DFT results

* ThPt₂Al in P6₃/mmc, NM calculation: r2SCAN enthalpy of formation -1.24 eV per atom
* Mg₂EuAs₂ in P-3m1, (0001) in-plane biaxial strain of -1%: r2SCAN density of states within about 0.2 eV of the Fermi energy 0.756 states/eV per atom, spin polarization P close to the Fermi level 99.91 %, maximum spin magnetic moment on a single atom 6.909 μB, energy relative to the unstrained structure 1.976 meV per atom, direction-averaged in-plane stress σ_ip (positive for tension) -1.313 GPa
* chalcopyrite CuAlTe₂: LDA enthalpy of formation -0.33 eV per atom
* Y₂MnAgC in P4/mmm: r2SCAN yttrium electric field gradient (V_zz) -17.8 ×10²¹ V/m², electric field gradient asymmetry η at the yttrium nucleus 0.18, manganese electric field gradient (V_zz) -18.7 ×10²¹ V/m², electric field gradient asymmetry η at the manganese nucleus 0.00, magnitude of e²qQ/h at the Mn site 149 MHz, highest-frequency Mn NQR line 44.7 MHz
* C₁₄H₃₂N₂O₈P₂ in P-1: r²SCAN+rVV10 elastic constant C11 20.1 GPa, elastic constant C12 9.0 GPa, elastic constant C13 8.7 GPa, elastic constant C22 26.9 GPa, elastic constant C23 6.4 GPa, elastic constant C33 15.5 GPa
* CrPdPt2 in P4/mmm: r2SCAN elastic shear modulus 79.2 GPa, Young's modulus E 211 GPa, lateral contraction ratio ν 0.33, calculated density 15.4 g/cm3, bulk modulus 209 GPa, universal elastic anisotropy index 0.39
* InGa4AlP6 in P3m1: r2SCAN calculated smallest direct gap 1.633 eV
* Ca₂PI in R-3m: r²SCAN+rVV10 total magnetic moment per atom 0.00 μB per atom
* Ca₂Pt₆AlB in R-3m: r2SCAN volume 17.6 Å³ per atom
* Ba₃Ca₂Ge₂N₆ in C2/c: HSE06 ε_inf 5.13, refr. index 2.26, Δn 0.038, reflectance in the transparent region below the gap 0.150, α_el 32.7 Å³ per formula unit
* VIr₃(110)/Ca₃SiO(001) interface: r²SCAN+rVV10 (remark: this method failed a lab check: work of separation) interfacial work of separation 2.71 J m⁻²
* Al2AsSb in Pmn21, at 1.5 GPa: DSH calculated E_gap 1.41 eV
* InGa₂AlP₄ in P-4m2, (001) in-plane biaxial strain of +0.5%: revM06 calculated E_gap 3.35 eV
* C₁₄H₁₅BrO₄S in P-1: r²SCAN + SOC VB spin splitting 0.00 meV, valence-band linear Rashba/Dresselhaus spin-splitting coefficient 0.00 eV Å, spin splitting Δ_CB 0.00 meV, conduction-band spin-splitting constant α 0.00 eV Å
* Ru2AlSi2 in P4/mmm: r2SCAN calculated density 6.79 g/cm3, energy relative to the most stable decomposition products 29 meV per atom, cohesive energy (E_coh) 5.78 eV per atom, total DOS at the Fermi energy 0.35 per eV per atom
* (14-50) Lu₆Pt₇Cu surface in R-3: r2SCAN surface energy γ 1.26 J m⁻²
* rock-salt SrS in Fm-3m, p-type conduction: HSE06 + SOC thermoelectric power (TEP) at 600 K with doping of 1e+18 per cubic centimetre 653 μV/K, thermoelectric power (TEP) at 600 K with doping of 1e+19 per cubic centimetre 455 μV/K, thermoelectric power (TEP) at 600 K with doping of 1e+20 per cubic centimetre 266 μV/K, thermoelectric power (TEP) at 600 K with doping of 1e+21 per cubic centimetre 120 μV/K
* Mg2HgCdSe4 in I-42m, (101) surface, ending in half a plane of Se over Hg, from the bulk band edges: r²SCAN+rVV10 CBM depth below vacuum 5.11 eV
* Hf₃Fe₄Al in P4/mmm: r2SCAN elastic constant C11 267 GPa, elastic constant C12 108 GPa, elastic constant C13 76.1 GPa, elastic constant C33 318 GPa, elastic constant C44 58.4 GPa, elastic constant C66 89.4 GPa
* antiperovskite Rb₃AuO in Pm-3m, electrons in the conduction band: HSE06 + SOC thermoelectric power (TEP) at room temperature with doping of 1e+18 per cubic centimetre -477 μV/K, thermoelectric power (TEP) at room temperature with doping of 1e+19 per cubic centimetre -282 μV/K, thermoelectric power (TEP) at room temperature with doping of 1e+20 per cubic centimetre -113 μV/K, thermoelectric power (TEP) at room temperature with doping of 1e+21 per cubic centimetre -30 μV/K
* K₂TlVCl₆ in P-1: HSE06 calculated E_gap 2.78 eV
* La₃CuSnSe₇ in P6₃: r²SCAN+rVV10 and r²SCAN elastic constant C11 97.5 GPa, elastic constant C12 32.0 GPa, elastic constant C13 42.3 GPa, elastic constant C33 69.8 GPa, elastic constant C44 29.2 GPa
* CeZr₂N₄ in R-3m: r²SCAN shifted to the HSE06 gap long-wavelength limit of the optical refractive index n_∞ 2.95, ε_inf 8.72, 589 nm refractive index 3.25, long-wavelength birefringence 0.145, birefringence at 589 nm 0.153, direct absorption onset at α = 1 μm⁻¹ 2.56 eV
* V₂CrGa in P4₂/mmc: r2SCAN first-neighbor distance r(V–V) 2.33 Å, first-neighbor distance r(Cr–Cr) 2.42 Å, shortest V–Ga bond length 2.67 Å